Simulation summary

We ran r²SCAN on Y2Pd4AlSi3 (space group P-4m2) and found that its volume is 17.3 Å3/atom.